First-principles data

SiSe2 (silicon diselenide) [C222] by LDA -> calculated band gap 0.6 eV; vs experiment: SiSe2 (phase not stated): band gap 2.4 eV
In2CuGa3O6 [C2/m], +3% biaxial strain in the (001) plane, other dimensions held by HSE06 -> calculated band gap 0.0 eV